Computed values

Sn2Te3 [R-3] by rev-vdW-DF2 → volume 37.8 Å³ per atom